Simulation summary

formula & symmetry & case & functional & remark & result \\
\hline
BaCaMgPSb & Cmc2$_1$ & $\mathrm{V_{Sb}}$ & DFT-HSE06 & further charges may be stable & transition level above valence band (+2/+1) 0.44 eV; transition level below conduction band (+2/+1) 0.86 eV; transition level above valence band (+1/0) 1.28 eV; transition level below conduction band (+1/0) 0.02 eV \\
Al$_4$Sr$_3$Zn & Pmmn & - & DFT-r2SCAN & - & interband ε2 (3 eV) 13; interband ε2 (5 eV) 4.0 \\
ferroelectric thiourea (CH$_4$N$_2$S) & - & - & PBEsol+D3(BJ) & doubtful & hole mass (harmonic mean over directions) 1.599 m_e \\
CaCu$_2$F$_9$Tl$_3$ & C2 & - & r2SCAN+U & - & sizes of spin moments (with spin-orbit coupling, Cu) 0.80 μB \\